- monoclinic Sc6BiP2Te3 (space group C2/m): r2SCAN meta-GGA Sc-3d N(EF) per eV per Sc atom 0.59, Bi-6s N(EF) per eV per Bi atom 0.004, Bi-6p N(EF) per eV per Bi atom 0.077, P-3p N(EF) per eV per P atom 0.026, Te-5s N(EF) per eV per Te atom 0.002, Te-5p N(EF) per eV per Te atom 0.053
- hexagonal Zr2Al3C4 (space group P63/mmc): r2SCAN meta-GGA Zr-4d N(EF) per eV per Zr atom 0.30, Al-3p N(EF) per eV per Al atom 0.009, C-2p N(EF) per eV per C atom 0.061
- rhombohedral SrGaF6 (space group R-3m): r2SCAN meta-GGA Sr-4d N(EF) per eV per Sr atom 0.008, Ga-4s N(EF) per eV per Ga atom 0.00, Ga-4p N(EF) per eV per Ga atom 0.006, F-2p N(EF) per eV per F atom 0.74
- triclinic C20H20F6PS12 (space group P1): r2SCAN+rVV10 C-2p N(EF) per eV per C atom 0.10, H-1s N(EF) per eV per H atom 0.001, P-3p N(EF) per eV per P atom 0.00, S-3p N(EF) per eV per S atom 0.31, F-2p N(EF) per eV per F atom 0.00